## Ca₃Mg₄ (space group #139)
DFT-r2SCAN results
intensity reflection coefficient at 450 nm: 77 %
intensity reflection coefficient at 550 nm: 77 %
intensity reflection coefficient at 633 nm: 76 %
intensity reflection coefficient at 650 nm: 75 %

## TbTa₃O₉ (space group #12)
DFT-r2SCAN results
remark: no self-trapped carrier was found
electron self-trapping energy: 0.00 eV

## film of Ni₃P(110) on CoSi(110)
r2SCAN+rVV10 results
W_sep: 2.72 J/m2
shortest interfacial contact distance: 2.20 Å
work function of Ni₃P minus that of CoSi: -0.214 eV

## Yb₂RhOsO₆ (space group #12)
DFT-r2SCAN results
zz component of the Rh electric-field-gradient tensor in its principal axis system: 1.91 ×10²¹ V/m²

## Mo3Ga on AlN(10-10)
r2SCAN with HSE06 band edges results
remark: this method failed its lab check
barrier height ΦBn: 2.54 eV
barrier height ΦBp: 3.06 eV

## Ag₂HgGeTe₃S (space group #8)
r2SCAN+rVV10 results
mass density: 6.48 g cm⁻³
decomposition energy (negative if stable): 37 meV/atom
atomisation energy per atom: 2.84 eV atom⁻¹

## Ba₄Pd₂Ag₅ (space group #10)
DFT-r2SCAN results
density of states at the Fermi level: 0.37 per eV per atom

## P63/mmc Ti3Al(0001) on P4/nmm PbBrF(001)
r2SCAN+rVV10 with HSE06 band edges results
remark: this method failed a lab check: a barrier's change between two metals on one substrate
barrier height ΦBp: 2.64 eV